First-principles data

With DFT-r2SCAN, we obtain for orthorhombic FeAl2 (space group Fddd) an elastic constant (C44) of 50.8 GPa, an elastic constant (C55) of 76.0 GPa and an elastic constant (C66) of 71.2 GPa.
Calculations on ZrIrSiB amorphous alloy (atomic ratio Zr:Ir:Si:B = 56:14:5:25) with DFT-r2SCAN (remark: a learned potential made the glass; not converged) yield a thermopower at 300 K of -1.7 μV/K.
Calculations on tetragonal Ti4Pt4In2BiSb (space group I-4) (uniaxial [110] strain of +1.5%) with DFT-r2SCAN (remark: doubtful) yield a mean electronic relative permittivity of 20.30 and a long-wavelength refractive index (mean over directions) of 4.505.
Calculations on monoclinic Sr2Pd6ZnAs (space group C2/m) with DFT-r2SCAN yield a computed band gap of 0.00 eV.
Calculations on tetragonal Hf2ZrC2N (space group I4mm) with DFT (LDA) (remark: doubtful: it includes the strain energy of another functional's geometry) yield a formation energy of -1.54 eV per atom.
Calculations on monoclinic Ca3Zn3Ga (space group C2/m) with DFT-r2SCAN yield an elastic constant (C44) of 29.6 GPa, an elastic constant (C55) of 18.1 GPa, an elastic constant (C66) of 26.7 GPa, an elastic constant (C15) of 0.3 GPa, an elastic constant (C25) of 3.4 GPa and an elastic constant (C35) of 0.3 GPa.
With DD-RSH-CAM, we obtain for Ru on C's site in 4H-SiC (space group P63mc) (site 2a at 0 0 0.19) a transition level above valence band (+2/+1) of 0.86 eV, a transition level below conduction band (+2/+1) of 2.50 eV, a transition level above valence band (+1/0) of 1.02 eV, a transition level below conduction band (+1/0) of 2.33 eV and a transition level below conduction band (0/-1) of 0.33 eV.
With r²SCAN+rVV10, we obtain for a neutral interstitial C atom in tetragonal RuNi4 (space group I4/m) (supercell size: 30 atoms) (remark: doubtful: the average over energy may be far from the value at the Fermi level itself, and can even change the other way) a density of states within about 0.4 eV of the Fermi level of 1.372 states/eV per atom.
Calculations on orthorhombic Ce2OSBr2 (space group Pmc2_1) with r²SCAN+rVV10 yield a mean electron effective mass of 2.90 electron masses.
With DFT-r2SCAN, we obtain for orthorhombic Zr3Ni6As5 (space group Pmmn) an electrons per atom (filled shells, As 4p) of 3.8 and a band centre from the Fermi level (filled shells, As 4p) of -4.90 eV.
Calculations on triclinic C12H16Cl4N2O6Pd (space group P-1) with r²SCAN+rVV10 yield an electron mass (at 18° from [1−1−1]) of 2.5 m_e, an electron mass (at 3° from [01−1]) of 2.9 m_e and an electron mass (at 17° from [111]) of 5.7 m_e.
Calculations on the complex formed by F replacing O and Li replacing Zn in wurtzite ZnO with DFT-HSE06 (remark: Li_Zn probably holds its hole too weakly here) yield a binding energy (positive if they attract) (F_O(+1) + Li_Zn(-1) → F_O–Li_Zn(0)) of 0.90 eV.